Computed values

At the r²SCAN+rVV10 level, Ba₈PtO₂ (C2/m, #12) shows an electron occupation of the 5p subshell per barium atom of 5.9, a mean energy of the filled barium 5p states measured from the Fermi level of -14.31 eV, an electron occupation of the 5d subshell per platinum atom of 9.5, a mean energy of the filled platinum 5d states measured from the Fermi level of -3.05 eV, an electron occupation of the 2p subshell per oxygen atom of 5.3 and a mean energy of the filled oxygen 2p states measured from the Fermi level of -3.91 eV.
At the r²SCAN+rVV10 with HSE06 band edges level, a bilayer with Sb₂Te₂Se on top of hafnium diselenide shows a CBM of Sb₂Te₂Se relative to HfSe₂ of 0.224 eV.